Calculated properties

compound	symmetry	method	remark	result
LuClBr2	C2/m	PET-MAD-S 1.6+D3(BJ) (machine-learned potential)	-	cell volume (Z = 4) 513.3 Å³
Mg2Be2Zn3S7	Cm	DFT-PBEsol	-	cell volume 518.4 Å³; number of atoms in the cell 28
PbCrF4	C2/m	DFT-r2SCAN	-	cell volume (Z = 2) 186.6 Å³
CaSnSe2	P4/nmm	r2SCAN+rVV10	-	cell volume (Z = 2) 212.2 Å³
Ca3PtGa3Sn2	P-62m	PET-MAD-S 1.6 (machine-learned potential)	-	cell volume (9 atoms) 205.1 Å³
TiPt	Pnma	EAM (force field)	doubtful: it relaxed to a cell whose proportions differ from the given one's by over 8%	cell volume 129.3 Å³; number of formula units Z 4
Li3MnAl3O7	R3m	r2SCAN+U	-	cell volume (hexagonal axes, Z = 3) 359.1 Å³
Mg4CdHgS6	P2/m	DFT-HSE06	-	cell volume 223.6 Å³; number of formula units Z 1; volume per atom 18.63 Å³
wolfram	Fd-3m	DFT (LDA)	-	cell volume 387.4 Å³; number of atoms in the cell 24; volume per atom 16.14 Å³
CaCu3Se3	P63/mmc	r2SCAN+rVV10	-	cell volume (14 atoms) 276.5 Å³
Li3Fe(BO3)2	P-1	r2SCAN+U	-	cell volume 236.4 Å³; number of formula units Z 2
C4H4N8	P21/c	SevenNet-l3i5+D3(BJ) (machine-learned potential)	doubtful: it relaxed to a cell whose proportions differ from the given one's by over 8%	cell volume 320.7 Å³; number of formula units Z 2
SiSSe	Ima2	rVV10	doubtful: it relaxed to a cell whose proportions differ from the given one's by over 8%	cell volume 318.1 Å³; number of atoms in the cell 12
U2Os2Ir	Cmcm	DFT-r2SCAN	-	cell volume (20 atoms) 346.8 Å³
Ba2CuO2Br	R-3m	r2SCAN+rVV10	-	cell volume (hexagonal axes) 462.1 Å³; number of atoms in the cell 18
GdScO3	P63/mmc	DFT-PBEsol	-	cell volume (Z = 2) 136.8 Å³
uranium boron carbide	Cmcm	DFT-PBEsol	-	cell volume 138.2 Å³; number of atoms in the cell 12
CuInSe2	R-3m	DFT-PBEsol	-	cell volume (hexagonal axes, 12 atoms) 235.5 Å³; volume per atom 19.62 Å³
InAl2P2As	P3m1	DFT-PBEsol	-	cell volume (Z = 1) 136.9 Å³
Ir2Si	P-62m	PET-OMat-S (machine-learned potential)	-	cell volume (9 atoms) 128.4 Å³
CsTlBr3	Pm-3m	DFT-PBE	-	cell volume 201.9 Å³; number of formula units Z 1; volume per atom 40.39 Å³
MnCoRuSn	Pmmm	MACE-MPA-0 (machine-learned potential)	-	cell volume 58.03 Å³; number of formula units Z 1
Nb3Cd	Pm-3n	DFT-r2SCAN	-	cell volume 147.2 Å³; number of atoms in the cell 8
Li2O	Pn-3m	DFT-PBE	-	cell volume 72.38 Å³; number of formula units Z 2; volume per atom 12.06 Å³
CuAl2AsS2	I-4m2	DFT-PBEsol	-	cell volume 234.8 Å³; number of atoms in the cell 12
TiWRu2	P4/mmm	DFT-PBEsol	-	cell volume (4 atoms) 57.25 Å³
Sr2CaGe2	P4/mbm	DFT-r2SCAN	-	cell volume (Z = 2) 304.3 Å³; volume per atom 30.43 Å³
γ-trisilicon tetranitride	-	MACE-MPA-0+D3(BJ) (machine-learned potential)	-	cell volume (56 atoms) 468.1 Å³; volume per atom 8.359 Å³
rutile niobium(IV) oxide	-	DFT-PBE	-	cell volume 72.03 Å³; number of atoms in the cell 6; volume per atom 12.00 Å³
HgIn2Te4	Aem2	DFT-r2SCAN	-	cell volume 1017 Å³; number of atoms in the cell 28; volume per atom 36.32 Å³
Hg8S7Se	P3m1	PET-OMAD-S (machine-learned potential)	-	cell volume (16 atoms) 411.8 Å³
AlSe	P63/mmc	r2SCAN+rVV10	-	cell volume (Z = 4) 200.2 Å³; volume per atom 25.02 Å³